Sn_i⁰ in Ir2 La5 Sn1 in Fmmm, No. 69 (32-atom cell, chemical potentials of the pure elements) was studied in PET-OMAD-S (machine-learned potential), where its formation energy equals 0.0 eV.

Within r2SCAN with HSE06 band edges, N_S in Ba2 Cd2 Cu2 S5 in C2/m, No. 12 (4i site at (0.13, 0, 0.44), under the growth conditions most favorable for the defect) is found to have a formation energy with Fermi level in mid gap of 3.26 eV.

Within r2SCAN meta-GGA, zinc iodate in P21, No. 4 (T/K = 300) is found to have a lattice thermal conductivity (a) of 1.9 W/(m K), a lattice thermal conductivity (b) of 1.2 W/(m K) and a lattice thermal conductivity (c) of 1.7 W/(m K).

Hg1 Pb1 Se1 in P3m1, No. 156 was studied in r2SCAN meta-GGA, where its lowest optical phonon at the zone centre (negative if imaginary) equals 45.80 cm⁻¹.

Within HSE06 hybrid DFT, TlCr3O8 in C2/m is found to have a calculated band gap of 3.2 eV.

Within r2SCAN meta-GGA, Cr1 Rh2 Sn1 in I4/mmm, No. 139 ([110] axis strained uniaxially by -1%) is found to have a calculated band gap of 0.0 eV.

Rb3AuTe2 in R-3c was studied in r2SCAN+rVV10 shifted to the HSE06 gap, where its refractive index at 589 nm (across c) equals 1.98 and its refractive index at 589 nm (along c) equals 2.52.

Within r2SCAN+rVV10, calcium magnesium nitride (0001) [P-3m1] grown on indium monoselenide (0001) [P-6m2] is found to have a work of separation of 0.41 J/m², a shortest distance across of 2.98 Å and an interface dipole of -1.09 eV.

AgAlSnSe4 in I-4 was studied in r2SCAN+SOC, where its undoped conductivity over relaxation time (900 K) equals 0.00062 ×10¹⁸ per Ω m s.

Ge1 Hf1 Pt2 in Cmcm, No. 63 was studied in r2SCAN meta-GGA, where its field gradient's asymmetry (Hf) equals 0.44 and its field gradient Vzz (Ge) equals -0.23 ×10²¹ V/m².

Within DFT-LDA, Al3 Co1 Ni2 Pt1 Ru1 in R3m, No. 160 ((1+1) SL) is found to have a calculated band gap of 0.0 eV.

Within PBEsol+DMFT at 600 K with J = 1.1 eV and a fixed double counting, Co3 Ga12 Mn1 in Amm2, No. 38 (j: 1.1, double counting: fixed, bands: pbesol, kelvin: 600) is found to have a magnetic ions' share of the states at the poorer edge of the gap by DMFT, taken as 0 if there is no gap or a wide band sets it of 0.00 %.